Computed values

- Hf2Zr4Ni3Pt3Ge6 [P-4m2]: PET-OMat-S (machine-learned potential) unit cell volume 330.9 Å³, number of atoms in the cell 18
- Co2NiSi6 [P-3m1]: LDA unit cell volume 111.6 Å³, number of atoms in the cell 9
- Ge5Se4S [Cc]: r²SCAN+rVV10 unit cell volume 1863 Å³, number of atoms in the cell 80
- K8Au4P2BiSb [Imm2]: HSE06 unit cell volume (Z = 2) 1035 Å³
- FeSnAs [P-3m1]: r²SCAN+rVV10 unit cell volume (78 atoms) 1533 Å³
- NaMn4SbSe3 [Imm2]: r2SCAN unit cell volume 451.1 Å³, number of formula units Z 2
- MoP [P-6m2]: PBE unit cell volume 29.07 Å³, number of formula units Z 1, volume per atom 14.54 Å³
- Gd2C [Fd-3m]: r2SCAN unit cell volume 1116 Å³, number of formula units Z 16, volume per atom 23.25 Å³
- CoPS [Pmn2_1]: WC unit cell volume 79.16 Å³, number of formula units Z 2
- CuAgAs2O4 [P1]: MACE-MPA-0 (machine-learned potential) unit cell volume 135.4 Å³, number of atoms in the cell 8
- Ni5BSe2 [I4/mcm]: PBE unit cell volume 392.6 Å³, number of atoms in the cell 32
- TaNbMo6 [P4/mmm]: PET-MAD-S 1.6 (machine-learned potential) unit cell volume 129.5 Å³, number of atoms in the cell 8
- RhPt2Zn3 [P4/mmm]: r²SCAN+rVV10 unit cell volume (6 atoms) 81.77 Å³
- FeB-type TiSi [Pnma]: r2SCAN unit cell volume 117.9 Å³, number of formula units Z 4, volume per atom 14.74 Å³
- WPt2Cu [Cmmm]: EAM (force field) unit cell volume 117.8 Å³, number of atoms in the cell 8
- PbPdO2 [Imma]: HSE06 unit cell volume (16 atoms) 243.5 Å³, volume per atom 15.22 Å³